{"compound": "IrPt2Cu3", "space_group": "Pmmm", "method": "HSE12s", "volume of the conventional unit cell [Å³]": 80.96, "number of formula units Z": 1, "volume per atom [Å³]": 13.49}
{"compound": "tetragonal CeSF", "space_group": "P4/nmm, No. 129", "method": "PBEsol", "volume of the conventional unit cell [Å³]": 104.2, "number of atoms in the cell": 6, "volume per atom [Å³]": 17.37}
{"compound": "cubic TaGe", "space_group": "F-43m, No. 216", "method": "PET-OMat-S (machine-learned potential)", "unit cell volume (Z = 4) [Å³]": 199.5}
{"compound": "tetragonal Cs2MgPbAs2", "space_group": "P-4m2, No. 115", "method": "PET-MAD-S 1.6 (machine-learned potential)", "volume of the unit cell [Å³]": 208.0, "number of atoms in the cell": 6}
{"compound": "rhombohedral HfSiC2", "space_group": "R3m, No. 160", "method": "r2SCAN", "unit cell volume (hexagonal axes) [Å³]": 157.2, "number of formula units Z": 3}
{"compound": "cubic IrSb", "space_group": "Fm-3m, No. 225", "method": "LDA", "unit cell volume [Å³]": 151.2, "number of atoms in the cell": 8}
{"compound": "rhombohedral Ba4Pd3Si5", "space_group": "R3, No. 146", "method": "PBEsol", "volume of the conventional unit cell (hexagonal axes, 36 atoms) [Å³]": 876.2}
{"compound": "monoclinic Ag4Hg2SiGeS2Te6", "space_group": "Cm, No. 8", "method": "PBEsol", "volume of the conventional unit cell (32 atoms) [Å³]": 908.7, "volume per atom [Å³]": 28.40}
{"compound": "CaLa2Pt3", "space_group": "P4/mmm", "method": "PBEsol", "cell volume V [Å³]": 135.5, "number of atoms in the cell": 6}
{"compound": "orthorhombic NaH2AsO4·H2O", "space_group": "P2_12_12_1, No. 19", "method": "r2SCAN", "volume of the conventional unit cell (Z = 4) [Å³]": 442.6}
{"compound": "marcasite FeTe2", "method": "PBEsol", "unit-cell volume (6 atoms) [Å³]": 122.3}
{"compound": "cubic CrIn4", "space_group": "Im-3m, No. 229", "method": "HSE06", "conventional cell volume (Z = 2) [Å³]": 234.3}
{"compound": "cubic CuZnH3", "space_group": "Pm-3m, No. 221", "method": "RPBE", "cell volume [Å³]": 45.68, "number of formula units Z": 1}
{"compound": "Ga2AlNAs2", "space_group": "P-3m1", "method": "PET-OMAD-S (machine-learned potential)", "conventional cell volume (Z = 1) [Å³]": 91.78}
{"compound": "orthorhombic LiAlS2", "space_group": "Pmc2_1, No. 26", "method": "HSE06", "unit cell volume [Å³]": 157.8, "number of formula units Z": 2}
{"compound": "rhombohedral PbSnI6", "space_group": "R3, No. 146", "method": "PET-OMat-S+D3(BJ) (machine-learned potential)", "unit-cell volume (hexagonal axes, 24 atoms) [Å³]": 982.7, "volume per atom [Å³]": 40.95}
{"compound": "orthorhombic CuGaO2", "space_group": "Cmc2_1, No. 36", "method": "rev-vdW-DF2", "cell volume (Z = 4) [Å³]": 187.5}
{"compound": "TiCuB", "space_group": "P-3m1", "method": "r2SCAN", "unit-cell volume [Å³]": 69.42, "number of atoms in the cell": 6}
{"compound": "hexagonal NiWP2", "space_group": "P6_3/mmc, No. 194", "method": "HSE06", "unit cell volume [Å³]": 105.9, "number of formula units Z": 2}
{"compound": "InGa2N3", "space_group": "Cm", "method": "PET-MAD-S 1.6 (machine-learned potential)", "volume of the unit cell [Å³]": 304.1, "number of formula units Z": 4, "volume per atom [Å³]": 12.67}
{"compound": "gamma-Na2B4O7", "space_group": "P-1, No. 2", "method": "r2SCAN", "unit cell volume (Z = 6) [Å³]": 789.4}
{"compound": "rock salt TiC", "method": "r2SCAN+rVV10", "unit-cell volume [Å³]": 80.64, "number of atoms in the cell": 8, "volume per atom [Å³]": 10.08}
{"compound": "orthorhombic TiVB2", "space_group": "Amm2, No. 38", "method": "PET-OMat-S (machine-learned potential)", "unit-cell volume (Z = 2) [Å³]": 78.77}
{"compound": "Sr2RhCuZn6", "space_group": "Fm-3m", "method": "r2SCAN", "unit cell volume [Å³]": 845.2, "number of formula units Z": 4}